With PET-OMAD-S (machine-learned potential), we obtain for rhombohedral TiNbN$_2$ (R-3m) a cell volume (hexagonal axes) of 118.9 Å³, a number of atoms in the cell of 12 and a volume per atom of 9.910 Å³.
Calculations on tetragonal Li$_2$CdSiSe$_4$ (I-42m) with PET-OMAD-S (machine-learned potential) yield a cell volume V of 374.5 Å³ and a number of formula units Z of 2.
With DFT-r2SCAN, we obtain for cubic EuRh$_3$C (Pm-3m) a cell volume of 73.25 Å³ and a number of atoms in the cell of 5.
With DFT-PBEsol, we obtain for monoclinic Ca$_2$Si$_2$As$_3$Br$_3$ (Cm) a unit-cell volume of 536.3 Å³, a number of atoms in the cell of 20 and a volume per atom of 26.82 Å³.
Calculations on monoclinic C$_{14}$H$_8$Cl$_2$F$_4$Hg$_2$O$_2$ (Cc) with r²SCAN+rVV10 yield a unit cell volume (128 atoms) of 1572 Å³.
Calculations on orthorhombic NaBO$_2$ (Cmc2$_1$) with r²SCAN+rVV10 yield a unit-cell volume of 199.8 Å³ and a number of atoms in the cell of 16.
With PET-MAD-S 1.6 (machine-learned potential), we obtain for trigonal BaMgAu$_2$Al$_2$ (P-3m1) a conventional cell volume of 138.2 Å³, a number of atoms in the cell of 6 and a volume per atom of 23.03 Å³.
Calculations on rhombohedral Pd$_2$Fe$_3$Ni$_2$ (R3m) with DFT-PBEsol yield a volume of the conventional unit cell (hexagonal axes, Z = 3) of 256.4 Å³.